Q: What does r2SCAN meta-GGA give for NbGe2 on c-BN (110)?
A: The interface energy is 3.68 J/m².

Q: What does r²SCAN+rVV10 give for C13H14N2O4 (P-1)?
A: The energy above hull is 232 meV/atom, the cohesive energy is 4.91 eV/atom and the density is 1.42 g/cm³.

Task: estimate the r2SCAN meta-GGA result for Ni2SiP (P2_1/m).
Answer: volume 12.2 Å³ per atom

Task: estimate the r²SCAN+rVV10 result for grumiplucite (Bi2HgS4) (C2/m) (at 300 K).
Answer: frequency below which heat is carried in 100 nm grains (50%) 31 cm-1 and frequency below which heat is carried in 100 nm grains (90%) 122 cm-1

Q: What does r²SCAN+rVV10 give for BaP3 (C2/m) (at 300 K)?
A: The median free path (heat carriers) is 40 nm, the median speed (heat carriers) is 2.4 km/s and the median lifetime (heat carriers) is 15 ps.

Q: What does r²SCAN+SOC give for Ba4GeP4 (P4_2/nmc)?
A: The valence spin splitting is 0.00 meV, the valence spin splitting coefficient α is 0.00 eV Å, the conduction spin splitting is 0.00 meV and the conduction spin splitting coefficient α is 0.00 eV Å.

Q: What does r2SCAN meta-GGA give for the (10-10) surface of LaAlTeO6 (P-31c)?
A: The surface energy is 1.22 J/m².

Q: What does HSEsol give for MgPtPdAl (F-43m) (remark: without LO-TO splitting)?
A: The top optical phonon is 322 cm⁻¹.

Task: estimate the r2SCAN meta-GGA result for BaRhIrAs2 (I-4m2).
Answer: permittivity at 633 nm (ε1) 4.7 and permittivity at 633 nm (ε2) 10

Q: What does r²SCAN+U+rVV10 give for Tl3MnCl6 (P-1)?
A: The electron density of states mass is 1.0 m_e, the effective density of conduction states at 300 K is 2.6e+19 per cm³, the distance to the next conduction band of its spin is 0.02 eV, the hole mass is 1.9 m_e, the hole density of states mass is 2.5 m_e and the effective density of valence states at 300 K is 1e+20 per cm³.

Q: What does r²SCAN+U give for Cu3GeO4 (Pmn21)?
A: The states at the Fermi level is 0.083 per eV per atom.

Task: estimate the r²SCAN+rVV10 result for MgAl2Se4 (0001) deposited on K3Sb (0001).
Answer: work of separation 0.225 J/m² and shortest distance across 3.46 Å